Computed values

DFT-r2SCAN predicts that Cs2KAuO2 (space group P42/mnm, No. 136) has an electronic band gap at the r2SCAN level without SOC of 1.86 eV.
DFT-r2SCAN gives Hg3HfO2F6 (space group R-3m, No. 166) an electronic band gap at the r2SCAN level without SOC of 1.18 eV.
DFT-r2SCAN gives Rb3Lu(AsO4)2 (space group P-3m1, No. 164) an electronic band gap at the r2SCAN level without SOC of 4.50 eV.
DFT-r2SCAN gives FrK2Ag3Sb2 (space group R-3m, No. 166) an electronic band gap at the r2SCAN level without SOC of 1.31 eV.
DFT-r2SCAN gives Ca2RhNbO6 (space group P21/c, No. 14) an electronic band gap at the r2SCAN level without SOC of 1.36 eV.
DFT-r2SCAN gives InSbO4 (indium antimonate) (space group P21/c, No. 14) an electronic band gap at the r2SCAN level without SOC of 1.68 eV.
DFT-r2SCAN predicts that Sb4(P2Se6)3 (space group P21/c, No. 14) has an electronic band gap at the r2SCAN level without SOC of 1.67 eV.
DFT-r2SCAN predicts that SrGaF5 (space group I4/m, No. 87) has an electronic band gap at the r2SCAN level without SOC of 6.86 eV.
DFT-r2SCAN predicts that montebrasite (LiAl(PO4)(OH)) has an electronic band gap at the r2SCAN level without SOC of 6.75 eV.
DFT-r2SCAN predicts that C18H13N3 (space group P-1, No. 2) has an electronic band gap at the r2SCAN level without SOC of 2.01 eV.
DFT-r2SCAN predicts that NH4CaBr3 (space group Pnma) has an electronic band gap at the r2SCAN level without SOC of 4.97 eV.